First-principles data

| Formula | Space group | Theory | Volume [Å³ per atom] |
|---|---|---|---|
| RbNaYCl5 | C2/c | r²SCAN+rVV10 | 30.9 |